With LDA, we obtain for Al₄PAs₃ [P4̄m2, no. 115] a cell volume V (8 atoms) of 173.2 Å³. With r2SCAN+D3, we obtain for Ti₄BaO₉ [Pmmn, no. 59] a cell volume of 345.5 Å³ and a number of atoms in the cell of 28.